DFT results

Compound  Symmetry  Method  Result
La2Pt4Zn3Ag  C222  r2SCAN+D3(BJ)  unit cell volume (Z = 2) 389.0 Å³
Hf3SiO8  I-42m  r²SCAN  volume of the conventional unit cell 253.4 Å³; number of formula units Z 2
NiMo3Te4  P-1  r2SCAN+rVV10  cell volume (Z = 2) 366.2 Å³; volume per atom 22.89 Å³
LiAg2Ga3O6  C2/m  HSE  unit cell volume 280.0 Å³; number of atoms in the cell 24; volume per atom 11.67 Å³
CdNbPt2  P4/mmm  GGA-PBEsol  unit cell volume (4 atoms) 65.14 Å³
CdMg4S3Te2  Imm2  GGA-PBEsol  unit cell volume 534.1 Å³; number of atoms in the cell 20; volume per atom 26.70 Å³
TiNbB2  Amm2  r²SCAN  conventional cell volume 87.92 Å³; number of formula units Z 2
Ca2Pd2Ge  Fdd2  r²SCAN  unit cell volume (Z = 8) 857.2 Å³